Simulation summary

Formula  Symmetry  System  Functional  Result
La₃VO₈H₃  P2₁/m  (0 0 1) surface plane, top layer 2 O, then OH₃, from the bulk band edges  HSE06  E_vac − E_VBM 4.65 eV
Au₂PtCa₃  Cmmm  -  r2SCAN  ħω_p 5.65 eV; rms electron group velocity at E_F 6.95 ×10⁵ m/s; interconnect figure of merit ρλ 11.8 ×10⁻¹⁶ Ω m²; plasma frequency along the direction where it is lowest 5.58 eV; maximum plasma energy ħω_p 5.74 eV; product of resistivity and electron mean free path along the most favourable axis 11.1 ×10⁻¹⁶ Ω m²
IrAgF₇  Pnma  -  r2SCAN  minimum Ir–F interatomic distance 1.83 Å; minimum Ag–F interatomic distance 2.03 Å
Ga₇InO₁₂  P-1  -  r2SCAN  pressure coefficient of the band gap dE_g/dP 45.4 meV/GPa; calculated ∂E_g/∂(ln V) -7.83 eV; K 173 GPa